Formula	Space group	Case	Theory	Remark	Result
Zn4V2O9	P21	Mn on Zn's site, site 2a at 0.28 0.7 0.39	r2SCAN with HSE06 band edges	-	unpaired electron count at charge +4 1; unpaired electron count at charge +3 2; unpaired electron count at charge +2 3; unpaired electron count at charge +1 4; unpaired electron count at charge 0 5
La$_4$NiO$_8$	Cmmm	vacant O site (VO), crystallographic position 4j, x/a = 0, y/b = 0.31, z/c = 0.5	r2SCAN with HSE06 band edges	further charges may be stable; By its imaginary polar vibration the perfect crystal would distort at 0 K, and these numbers are for the undistorted form	unpaired electron count at charge +2 0.00; unpaired electron count at charge +1 1
CaAl4O7	C2/c	La on Ca's site	r2SCAN with HSE06 band edges	further charges may be stable	unpaired electron count at charge +1 0.00; unpaired electron count at charge 0 1
Mg$_2$Al$_4$Si$_5$O$_{18}$	Cccm	substitutional Be on the Al site (BeAl), 8k site at (0.25, 0.25, 0.25)	r2SCAN with HSE06 band edges	further charges may be stable	unpaired electron count at charge 0 1; unpaired electron count at charge -1 0.00
TlTaS$_3$	Pnma	substitutional P on the S site (PS), 4c lattice site at (0.31, 0.25, 0.5) in reduced coordinates	r2SCAN with HSE06 band edges	-	unpaired electron count at charge +3 0.00; unpaired electron count at charge +2 1; unpaired electron count at charge +1 0.00; unpaired electron count at charge -1 0.00
KBOF2	P21/c	O on F's site, site 4e at 0.42 0.17 0.68	r2SCAN with HSE06 band edges	further charges may be stable	unpaired electron count at charge +1 2; unpaired electron count at charge 0 1; unpaired electron count at charge -1 0.00
Li$_2$HfF$_6$	P-31m	substitutional Sc on the Hf site (ScHf)	r2SCAN with HSE06 band edges	further charges may be stable	unpaired electron count at charge 0 1; unpaired electron count at charge -1 0.00
Mg$_2$CdZnSe$_4$	I-42m	substitutional Co on the Mg site (CoMg)	r2SCAN+rVV10 with HSE06 band edges	-	unpaired electron count at charge +1 4; unpaired electron count at charge 0 3; unpaired electron count at charge -1 2
CaV$_2$O$_6$	C2/m	substitutional Cl on the O site (Cl$_{\mathrm{O}}$), site multiplicity 4, Wyckoff letter i, coordinates 0.09, 0, 0.73	r2SCAN with HSE06 band edges	-	unpaired electron count at charge +1 0.00; unpaired electron count at charge 0 1
Ba$_3$CdTa$_2$O$_9$	P-3m1	vacant Cd site (VCd)	r2SCAN with HSE06 band edges	further charges may be stable	unpaired electron count at charge +4 0.00; unpaired electron count at charge -2 0.00
Zn$_3$TeSe$_2$	Cc	Te on the Zn site (TeZn), position 4a, x/a = 0.03, y/b = 0.41, z/c = 0.02	r2SCAN+rVV10 with HSE06 band edges	-	unpaired electron count at charge +2 0.00; unpaired electron count at charge +1 1; unpaired electron count at charge 0 0.00; unpaired electron count at charge -1 1; unpaired electron count at charge -2 0.00
BiScTe$_3$	R3m	substitutional vanadium on the Sc site	r2SCAN+rVV10 with HSE06 band edges	-	unpaired electron count at charge 0 2; unpaired electron count at charge -1 3
scheelite-type BaMoO4	I41/a	Mo vacancy	r2SCAN with HSE06 band edges	-	unpaired electron count at charge -4 0.00; unpaired electron count at charge -6 0.00
CaBi2O4	C2/c	Pb on Bi's site, site 8f at 0.08 0.26 0.99	r2SCAN with HSE06 band edges	-	unpaired electron count at charge +1 0.00; unpaired electron count at charge 0 1; unpaired electron count at charge -1 0.00
Mg$_2$CdZnO$_4$	I-42m	substitutional vanadium on the Mg site	r2SCAN with HSE06 band edges	further charges may be stable	unpaired electron count at charge +3 0.00; unpaired electron count at charge +2 1; unpaired electron count at charge +1 2
BaMg$_3$(CO$_3$)$_4$	R32	native O interstitial (O$_{\mathrm{i}}$)	r2SCAN with HSE06 band edges	further charges may be stable	unpaired electron count at charge 0 0.00; unpaired electron count at charge -1 1; unpaired electron count at charge -2 0.00